DFT-LDA run on hexagonal LiHfNO (space group P-6m2) finished: cell volume (4 atoms) = 46.11 Å³
Stillinger-Weber (force field) run on tetragonal CdHgSe2 (space group P-4m2) finished: cell volume V = 111.7 Å³, number of atoms in the cell = 4
DFT (PBEsol) run on monoclinic In2GeS (space group Cm) finished: unit cell volume = 222.8 Å³, number of formula units Z = 2
r2SCAN+SOC run on tetragonal Tl2PBi (space group I-42d) finished: unit cell volume = 539.3 Å³, number of formula units Z = 4
r2SCAN+rVV10 run on orthorhombic Ca3PbS4 (space group Pmmm) finished: volume of the conventional unit cell (Z = 1) = 190.5 Å³
HSE06 hybrid DFT run on orthorhombic Cs3RbCd2Sn2Te8 (space group P222) finished: conventional cell volume = 643.1 Å³, number of formula units Z = 1
PET-OMAD-S (machine-learned potential) run on wurtzite magnesium sulfide finished: unit cell volume = 90.15 Å³, number of formula units Z = 2, volume per atom = 22.54 Å³
BEEF-vdW run on hexagonal YHfPt4Zn2 (space group P-6m2) finished: cell volume V (Z = 1) = 147.0 Å³
SevenNet-0 (machine-learned potential) run on PbSnSSe (space group R3m) finished: unit cell volume (hexagonal axes) = 331.2 Å³, number of formula units Z = 3
DFT (PBEsol) run on rhombohedral NbSnO4 (space group R-3m) finished: unit cell volume (hexagonal axes, Z = 3) = 193.4 Å³
BEEF-vdW run on luzonite-type In3GaAs4 (space group P-43m) finished: conventional cell volume = 229.1 Å³, number of formula units Z = 1
HSE06+D3 run on tetragonal carbon dioxide (space group P42/mnm) (remark: doubtful: two programs disagree under rVV10) finished: unit cell volume = 90.97 Å³, number of atoms in the cell = 6
HSE06 hybrid DFT run on triclinic Cu3Nb2O8 (space group P-1) (remark: not the ground state) finished: unit cell volume = 151.1 Å³, number of formula units Z = 1, volume per atom = 11.62 Å³
SevenNet-l3i5+D3(BJ) (machine-learned potential) run on orthorhombic Bi2SnGeO7 (space group Imma) finished: conventional cell volume = 571.4 Å³, number of atoms in the cell = 44
PBEsol+D3(BJ) run on trigonal CdMgSSe (space group P3m1) finished: cell volume V = 294.5 Å³, number of atoms in the cell = 12, volume per atom = 24.54 Å³
DFT (PBE) run on monoclinic aluminum arsenate (space group P21/c) finished: volume of the unit cell = 112.2 Å³, number of formula units Z = 2
optB88-vdW run on orthorhombic CsGeBrI2 (space group Pmm2) finished: unit cell volume = 393.1 Å³, number of atoms in the cell = 10, volume per atom = 39.31 Å³
r2SCAN+rVV10 run on monoclinic Cs2Y2PuS6 (space group C2/m) finished: unit cell volume = 681.1 Å³, number of atoms in the cell = 22
MACE-MPA-0 (machine-learned potential) run on Ga4Al2PAs5 (space group P3m1) finished: unit cell volume = 277.9 Å³, number of formula units Z = 1
PET-OMAD-S (machine-learned potential) run on chalcopyrite CuAlSe2 (space group I-42d) finished: unit cell volume = 340.7 Å³, number of formula units Z = 4
PET-OMAD-S (machine-learned potential) run on orthorhombic InGa2P2Sb (space group Imm2) finished: volume of the conventional unit cell = 292.3 Å³, number of formula units Z = 2
DFT (PBEsol) run on tetragonal Rh2Ni3 (space group I4/mmm) finished: cell volume V (Z = 2) = 117.1 Å³
DFT (PBEsol) run on orthorhombic Cu2HgSiS2Te2 (space group Fmm2) finished: volume of the unit cell = 736.4 Å³, number of formula units Z = 4
HSE06 hybrid DFT run on monoclinic Sr3W2O9 (space group C2/c) finished: cell volume V = 726.9 Å³, number of formula units Z = 4, volume per atom = 12.98 Å³
DFT (PBEsol) run on cubic FeCo3N4 (space group P-43m) finished: volume of the conventional unit cell = 73.57 Å³, number of formula units Z = 1, volume per atom = 9.197 Å³
rigid-ion Morse (force field) run on rhombohedral strontium titanate (space group R-3) finished: conventional cell volume (hexagonal axes, Z = 6) = 410.8 Å³
DFT (PBEsol) run on tetragonal CdZn4SSe4 (space group I-4m2) finished: unit cell volume = 456.0 Å³, number of formula units Z = 2
r2SCAN meta-GGA run on monoclinic titanium dioxide (space group C2/m) finished: unit cell volume = 775.8 Å³, number of formula units Z = 20
rVV10 run on triclinic C12H24N2Te2 (space group P-1) finished: unit cell volume = 393.2 Å³, number of formula units Z = 1, volume per atom = 9.830 Å³
EAM (force field) run on FeCo2Pd (space group P4/mmm) finished: unit cell volume (4 atoms) = 49.48 Å³
MACE-MPA-0 (machine-learned potential) run on 4H-silicon finished: volume of the unit cell (8 atoms) = 164.0 Å³
r2SCAN+rVV10 run on monoclinic Tl3SCl (space group C2/m) finished: volume of the conventional unit cell (20 atoms) = 596.2 Å³